DFT results

Crystal; Space group; Method; Result
Y3Ni3Ir; R-3, No. 148; r²SCAN; "unit-cell volume (hexagonal axes) 782.0 Å³; number of formula units Z 6; volume per atom 18.62 Å³"
Ti3Mo3Ge2Si; P-62m, No. 189; SevenNet-0 (machine-learned potential); "unit-cell volume 140.5 Å³; number of atoms in the cell 9"
Na2TiTeO6; R3, No. 146; MACE-MPA-0 (machine-learned potential); unit-cell volume (hexagonal axes, Z = 3) 387.1 Å³
Al2SeS; R3m; PBEsol+D3; "unit-cell volume (hexagonal axes) 269.8 Å³; number of atoms in the cell 12"
Sc4Si3; I-43d, No. 220; r2SCAN+rVV10; "unit-cell volume 545.2 Å³; number of formula units Z 4"
LaRh3CdS2; R-3m, No. 166; PBE; "unit-cell volume (hexagonal axes) 417.7 Å³; number of atoms in the cell 21"
TaWCSe2; P3m1, No. 156; r2SCAN+rVV10; unit-cell volume (5 atoms) 84.38 Å³
BaSrTi2Si2O10; Pc, No. 7; r²SCAN; "unit-cell volume 404.8 Å³; number of formula units Z 2"